Simulation summary

Formula	Method	Theoretical first layer's gap [eV]
Ge/Si0.40625Ge0.5Sn0.09375, strained to Ge (001)	HSE06 with spin–orbit coupling	0.716